| Crystal | Space group | Functional | Result |
|---|---|---|---|
| Rh5CuIn4Ga2 | Pmmn | r2SCAN+rVV10 | unit cell volume 370.6 Å³; number of atoms in the cell 24 |
| tetragonal Pb<sub>3</sub>Sn<sub>2</sub>Se<sub>5</sub> | I4/mmm | PET-OMat-S (machine-learned potential) | unit cell volume (20 atoms) 583.6 Å³; volume per atom 29.18 Å³ |
| NiAs-type molybdenum mononitride | - | r2SCAN | unit cell volume 40.20 Å³; number of formula units Z 2 |
| cubic MoPt<sub>12</sub> | Im-3 | PBEsol | unit cell volume 403.0 Å³; number of atoms in the cell 26; volume per atom 15.50 Å³ |
| cubic PdGa | Pm-3m | r2SCAN | unit cell volume (Z = 1) 29.15 Å³ |
| hexagonal Pd<sub>6</sub>Si<sub>2</sub>B | P-62m | r2SCAN | unit cell volume 118.6 Å³; number of formula units Z 1 |
| tetragonal YNbO<sub>4</sub> (yttrium niobate) | P-4m2 | r2SCAN | unit cell volume 68.75 Å³; number of formula units Z 1 |
| monoclinic K<sub>3</sub>GdF<sub>6</sub> | P2<sub>1</sub>/c | rVV10 | unit cell volume 377.2 Å³; number of atoms in the cell 20 |